## tetragonal Bi1 La2 (#139)
r²SCAN results
lowest zone-center optical phonon frequency (negative if imaginary): 48.52 cm-1

## orthorhombic Mg1 N1 Zr3 (#47), -2.4% biaxial strain parallel to (100)
GGA-PBEsol results
lowest zone-center optical phonon frequency (negative if imaginary): 142.6 cm-1

## orthorhombic Cd1 Mg3 Se1 Te3 (#38)
PET-OMat-S+D3(BJ) (machine-learned potential) results
lowest zone-center optical phonon frequency (negative if imaginary): 25.90 cm-1

## monoclinic Nb1 Pd8 Pt2 Ta1 (#12), uniaxial strain ε = +1.5% along [100]
GGA-PBEsol results
lowest zone-center optical phonon frequency (negative if imaginary): 67.80 cm-1

## Ga4PSb3 (Amm2)
GGA-PBEsol results
lowest zone-center optical phonon frequency (negative if imaginary): 39.10 cm-1
direction-averaged lattice contribution to the thermal conductivity at 300 K: 14.94 W m-1 K-1
directionally averaged lattice thermal conductivity at 300 K without isotope scattering: 15.21 W m-1 K-1

## tetragonal Nb2 Pt1 (#140), +0.8% biaxial strain parallel to (001)
GGA-PBEsol results
lowest zone-center optical phonon frequency (negative if imaginary): 86.76 cm-1

## monoclinic Al1 La1 S1 Se1 (#6), +1.6% biaxial strain parallel to (001)
LDA results
lowest zone-center optical phonon frequency (negative if imaginary): 114.6 cm-1

## L12 Mn3Ge, -1% biaxial strain parallel to (001)
r²SCAN results
lowest zone-center optical phonon frequency (negative if imaginary): 181.7 cm-1

## monoclinic barium selenite (#11)
r²SCAN results
lowest zone-center optical phonon frequency (negative if imaginary): 69.87 cm-1
direction-averaged lattice contribution to the thermal conductivity at 300 K: 2.085 W m-1 K-1
directionally averaged lattice thermal conductivity at 300 K without isotope scattering: 2.102 W m-1 K-1

## monoclinic Ge3 O8 Pb1 (#10)
GGA-PBEsol results
lowest zone-center optical phonon frequency (negative if imaginary): 101.0 cm-1
direction-averaged lattice contribution to the thermal conductivity at 300 K: 12.07 W m-1 K-1
directionally averaged lattice thermal conductivity at 300 K without isotope scattering: 12.21 W m-1 K-1

## tetragonal Ge1 La3 (#139)
PET-OMAD-S (machine-learned potential) results
lowest zone-center optical phonon frequency (negative if imaginary): 36.78 cm-1

## orthorhombic ordered Ba2Zn0.5Cd0.5 (#65), -3% biaxial strain parallel to (001)
HSE results
lowest zone-center optical phonon frequency (negative if imaginary): 29.73 cm-1

## PtIn2 (Fm-3m), +2.4% biaxial strain in the (111) plane
LDA results
lowest zone-center optical phonon frequency (negative if imaginary): 137.4 cm-1

## tetragonal Pd1 Rh2 Zn3 (#123), -0.5% biaxial strain parallel to (100)
PET-OMat-S (machine-learned potential) results
lowest zone-center optical phonon frequency (negative if imaginary): 98.82 cm-1

## monoclinic barium carbonate (#11)
r²SCAN results
lowest zone-center optical phonon frequency (negative if imaginary): 62.19 cm-1
direction-averaged optical dielectric constant: 2.668
isotropically averaged refractive index n(λ → ∞): 1.633
experimental value: BaCO3 (aragonite type, Pnma): refractive index 1.62 (average over the principal directions)

## monoclinic lanthanum ditelluride (#12), uniaxial strain ε = +1.5% along [100]
r²SCAN results
lowest zone-center optical phonon frequency (negative if imaginary): 42.09 cm-1
direction-averaged optical dielectric constant: 10.87
isotropically averaged refractive index n(λ → ∞): 3.297

## orthorhombic Ba2 F6 Pb1 (#71), +0.8% biaxial strain parallel to (010)
optB88-vdW results
lowest zone-center optical phonon frequency (negative if imaginary): 51.06 cm-1

## trigonal Mg1 O6 Zn5 (#164), under 12 GPa
r²SCAN results
lowest zone-center optical phonon frequency (negative if imaginary): 78.31 cm-1
direction-averaged optical dielectric constant: 4.271
isotropically averaged refractive index n(λ → ∞): 2.067
birefringence (n_e − n_o): -0.018

## monoclinic Ag2 In2 S1 Se3 (#6), +2% axial strain along [010] at fixed cross-section
PET-OMat-S (machine-learned potential) results
lowest zone-center optical phonon frequency (negative if imaginary): 24.10 cm-1

## α-iron disilicide, uniaxial strain ε = +2% along [001]
PET-OMat-S (machine-learned potential) results
lowest zone-center optical phonon frequency (negative if imaginary): 209.0 cm-1

## trigonal Ba1 O6 Rh2 (#162), in the CaRh2O6 lattice
MACE-MPA-0 (machine-learned potential) results
lowest zone-center optical phonon frequency (negative if imaginary): 40.81 cm-1

## Mn3Ga2Al (Cmmm)
PET-OMat-S (machine-learned potential) results
lowest zone-center optical phonon frequency (negative if imaginary): 148.0 cm-1

## B3N2Sb (P3m1)
r²SCAN results
lowest zone-center optical phonon frequency (negative if imaginary): 97.38 cm-1

## HfTaGe4 (C2/m)
PET-OMat-S (machine-learned potential) results
lowest zone-center optical phonon frequency (negative if imaginary): 89.78 cm-1